DFT results

Within HSE06, Ca2ZnPtO6 (P21/c) is found to have a calculated band gap of 0.20 eV.